DFT results

formula	space group	system	functional	thickness for OD 3 at 193 nm [nm]	n (film, λ = 193 nm)	film k at 193 nm
Hg2Zn5Se5	Pm	gap: HSE06	r2SCAN+rVV10, with independent particles	50	1.82	2.12